Calculations on Al$_2$O$_3$ (aluminium oxide) (Pna2$_1$, no. 33) with Boltzmann equation in the hybrid HSE06 yield a relative weight of the Wigner coherence term in κ$_{lat}$ at 300 K (BTE with the HSE06 hybrid functional) of 13.48 %, a lattice thermal conductivity anisotropy ratio κ$_{max}$/κ$_{min}$ at 300 K (BTE, HSE06) of 1.45, a smallest eigenvalue of κ$_{lat}$ (HSE06, phonon BTE, T = 300 K) of 7.02 W/m-K, a mean frequency-normalised phonon linewidth at 300 K from HSE06 Boltzmann transport of 1.21 %, an orientationally averaged κ$_{ph}$ at T = 300 K from the BTE with HSE06 force constants of 8.35 W/m-K and a HSE06 mean lattice thermal conductivity κ$_{lat}$ at 300 K including boundary scattering in 20 nm grains of 4.3 W/m-K. In the lab, Al2O3 (phase not stated) shows a thermal conductivity of 0.3 W/(cm K) (300 K).

With Boltzmann equation in the hybrid HSE06, we obtain for Mg$_3$NiO$_4$ (Pm$\bar{3}$m, no. 221) a relative weight of the Wigner coherence term in κ$_{lat}$ at 300 K (BTE with the HSE06 hybrid functional) of 1.71 % and a mean frequency-normalised phonon linewidth at 300 K from HSE06 Boltzmann transport of 0.94 %.

Calculations on LaMoN3 (C2/c) with Boltzmann equation in the hybrid HSE06 yield a relative weight of the Wigner coherence term in κ$_{lat}$ at 300 K (BTE with the HSE06 hybrid functional) of 9.00 %, a lattice thermal conductivity anisotropy ratio κ$_{max}$/κ$_{min}$ at 300 K (BTE, HSE06) of 1.90, a smallest eigenvalue of κ$_{lat}$ (HSE06, phonon BTE, T = 300 K) of 2.57 W/m-K, an average frequency-normalised phonon broadening at 300 K at the HSE06 level of 2.2 % and a HSE06 lattice thermal conductivity κ$_{lat}$ at 300 K, averaged over x, y and z of 3.48 W/m-K.